First-principles data

KTaS₂ (space group P6₃/mmc) / DFT-r2SCAN / volume of the unit cell (Z = 2): 159.2 Å³
Bi3SbO4Br4 (space group I4mm) / PBE+D3(BJ) / volume of the unit cell: 496.0 Å³ / number of atoms in the cell: 24
B2 cesium iodide / DFT-r2SCAN / volume of the unit cell (Z = 1): 98.02 Å³ / volume per atom: 49.01 Å³
hexagonal-diamond germanium (space group P6₃/mmc) / GFN1-xTB (tight binding) / volume of the unit cell (4 atoms): 97.35 Å³ / volume per atom: 24.34 Å³
In5N2P2Sb (space group R3m) / N12 / volume of the unit cell (hexagonal axes, Z = 3): 674.3 Å³
Ba2In2Se5 (space group Pbca) / DFT-r2SCAN / volume of the unit cell: 2274 Å³ / number of atoms in the cell: 72
Cu₃SnF₈ (space group C222) / r2SCAN+U / volume of the unit cell (24 atoms): 351.8 Å³
CrMoC (space group Ima2) / SevenNet-l3i5 (machine-learned potential) / volume of the unit cell: 126.1 Å³ / number of formula units Z: 4 / volume per atom: 10.51 Å³
Hf₂CO (space group R3m) / SevenNet-0 (machine-learned potential) (remark: doubtful: it relaxed to a cell whose proportions differ from the given one's by over 8%) / volume of the unit cell (hexagonal axes): 178.7 Å³ / number of formula units Z: 3
Cs2HfAs2O8 (space group Pnma) / DFT-r2SCAN / volume of the unit cell: 1108 Å³ / number of formula units Z: 4
CdZn₅Te₆ (space group P3m1) / DFT-PBEsol / volume of the unit cell (Z = 1): 346.7 Å³ / volume per atom: 28.89 Å³
NaLi₃Cl₄ (space group Pm-3m) / DFT-r2SCAN / volume of the unit cell: 145.9 Å³ / number of formula units Z: 1